DFT results

Task: estimate the r²SCAN+rVV10 shifted to the HSE06 gap result for Ba2OSe (Pmn21).
Answer: refractive index n (λ → ∞) 2.13, electronic part of the relative permittivity (εel) 4.52, n at 589 nm 2.22, double refraction at long wavelengths 0.037, refractive-index anisotropy at 589 nm 0.028 and Vd 14

Task: estimate the r²SCAN+rVV10 shifted to the HSE06 gap result for C14H20Cl2N2Na2O7S2 (C2).
Answer: refractive index n (λ → ∞) 1.72, electronic part of the relative permittivity (εel) 2.94, n at 589 nm 1.75, double refraction at long wavelengths 0.133, refractive-index anisotropy at 589 nm 0.149 and Vd 31